Calculated properties

Li5VO(PO4)2 (Ibam, #72) / r2SCAN+U / conventional cell volume 664.4 Å³ / number of atoms in the cell 68 / volume per atom 9.770 Å³
Cs4BiSbO5 (Cm, #8) / DFT (r2SCAN) / conventional cell volume (22 atoms) 612.9 Å³
Sc2W2C3 (C2/m, #12) / DFT (r2SCAN) / conventional cell volume (Z = 2) 181.1 Å³
Ti4CrPd3 (P4/mmm, #123) / MACE-MPA-0 (machine-learned potential) / conventional cell volume 121.6 Å³ / number of formula units Z 1
Pd3Ni5Si8 (Cm, #8) / DFT-LDA / conventional cell volume (Z = 2) 404.0 Å³
MnSbTe3 (C2/m, #12) / rev-vdW-DF2 / conventional cell volume 582.4 Å³ / number of atoms in the cell 20
C2H10N2OTe3W (P2_1/c, #14) / HSE06+D3 / conventional cell volume (76 atoms) 1098 Å³
double perovskite Sr2AlTaO6 (Fm-3m) / r2SCAN+D3(BJ) / conventional cell volume 468.0 Å³ / number of formula units Z 4